DFT results

* Ba2MgH6 (space group Fm-3m): HSE06 calculated electronic band gap 3.36 eV
* BaNb₂O₆ (barium metaniobate) (space group No. 12), 600 K: r2SCAN frequency at 50% cumulative lattice thermal conductivity for 100 nm grains 101 cm⁻¹, frequency at 90% cumulative lattice thermal conductivity for 100 nm grains 627 cm⁻¹
* CoCrF₆ (space group No. 2): r²SCAN+U elastic tensor component C44 70.1 GPa, elastic tensor component C55 66.6 GPa, elastic tensor component C66 48.7 GPa, elastic tensor component C14 -28.9 GPa, elastic tensor component C15 1.1 GPa, elastic tensor component C16 2.4 GPa
* LuCuAs2 (space group P4/nmm): r2SCAN elastic tensor component C11 180 GPa, elastic tensor component C12 74.2 GPa, elastic tensor component C13 61.7 GPa, elastic tensor component C33 145 GPa, elastic tensor component C44 42.3 GPa, elastic tensor component C66 57.2 GPa
* MgNiPt₂O₆ (space group No. 65): HSE06 calculated electronic band gap 2.68 eV
* BiO(NO₃) (bismuthyl nitrate) (space group No. 54): r²SCAN+rVV10 calculated electronic band gap 3.07 eV
* O₀.₆₆₆₇Ti₀.₃₃₃₃ glass, interstitial C atom, site average: HSE06 (remark: this method failed its lab check; a learned potential made the glass; only 1 of 6 sites gave a value) effective correlation energy U_eff at q = +3 -1.66 eV
* Ag₂InSiTe₄ (space group No. 42): r²SCAN+rVV10 maximum ρλ over the transport axes 253 ×10⁻¹⁶ Ω m²
* Ga2MoO6 (space group P42/mnm): r²SCAN+rVV10 formation energy from the elements -2.07 eV per atom
* V₃W₂ (space group No. 12): r2SCAN Drude plasma frequency 5.61 eV, Fermi-surface rms average of vF 4.04 ×10⁵ m/s, bulk resistivity × electron mean free path 7.01 ×10⁻¹⁶ Ω m², lowest free-carrier plasma energy 5.31 eV, maximum plasma frequency 6.00 eV, ρ0λ along the best axis 6.38 ×10⁻¹⁶ Ω m²
* Rh₂PdAl₃ (space group No. 123): r2SCAN shortest Rh–Al bond length 2.58 Å, shortest Pd–Al bond length 2.65 Å
* Sc₆ZnP₂S₃ (space group No. 12): r2SCAN elastic tensor component C46 -20.2 GPa